r2SCAN+U run on CuPtTaO6 (copper platinum tantalum oxide) (P42nm, #102) finished: avg. Bader vol. (Cu) = 8.3 Å³, avg. Bader vol. (Pt) = 11.9 Å³, avg. Bader vol. (Ta) = 9.0 Å³, avg. Bader vol. (O) = 11.5 Å³
r²SCAN run on Li2CaZrSe4 (lithium calcium zirconium selenide) (P2/m, #10) finished: hull distance = 44 meV per atom, energy of cohesion = 4.32 eV atom⁻¹, mass density = 4.32 g cm⁻³
HSE run on SrAgAsO4 (Imma) finished: computed energy gap = 3.1 eV
DFT-LDA run on beta-NiMn finished: orbital magnetic moment μL of the most magnetic species = 0.014 μB
r2SCANh run on NiAl3V4O16 (nickel aluminum vanadium oxide) (P-1, #2) finished: computed energy gap = 1.8 eV
r²SCAN run on Ba3Ag2In4 (C2/m) finished: avg. Bader vol. (Ba) = 30.6 Å³, avg. Bader vol. (Ag) = 29.1 Å³, avg. Bader vol. (In) = 35.5 Å³
r²SCAN run on intermetallic Pd2Au3Sn8 (P2/m, #10) finished: shear elastic modulus = 21.2 GPa, elastic modulus = 58.2 GPa, Poisson's ratio σ = 0.37, mass density = 9.44 g cm⁻³, bulk modulus B = 74.7 GPa, universal anisotropy index (5G_V/GR + KV/KR − 6) = 2.6
r2SCAN with HSE06 band edges run on zinc blende gallium arsenide (F-43m, #216), Ga-site P, in the growth that favours it most finished: formation energy at the VBM for charge state +2 = 0.74 eV, formation energy at the VBM for charge state +1 = 1.24 eV, formation energy at the VBM for charge state 0 = 2.09 eV, formation energy at the VBM for charge state -1 = 3.67 eV, formation energy at the VBM for charge state -2 = 5.45 eV
r2SCAN+rVV10 run on Na3Tl2NbSe6 (sodium thallium niobium selenide) (C2/m, #12) finished: average volume per atom = 24 Å³/atom
r²SCAN run on SrIr2SiAs (I4mm, #107) finished: computed SOC-corrected band gap = 0.00 eV
r²SCAN run on Sr2Pt2Ge (strontium platinum germanide) (Fdd2, #43) finished: electric field gradient (EFG) Vzz at strontium nuclei = -7.86 ×10²¹ V/m², EFG asymmetry (Sr) = 0.99, abs(CQ) for Sr = 57.9 MHz, highest zero-field quadrupole resonance frequency of the Sr nuclei = 8.84 MHz, electric field gradient (EFG) Vzz at germanium nuclei = -3.93 ×10²¹ V/m²
r²SCAN run on Ca2Pd3Ga4Si (calcium palladium gallium silicide) (P-4m2, #115) finished: Pd 4d PDOS per atom integrated over occupied states = 9.3, occupied Pd 4d band center relative to the Fermi level = -3.54 eV, Ga 4s PDOS per atom integrated over occupied states = 1.2, occupied Ga 4s band center relative to the Fermi level = -6.58 eV, Ga 4p PDOS per atom integrated over occupied states = 2.3, occupied Ga 4p band center relative to the Fermi level = -3.14 eV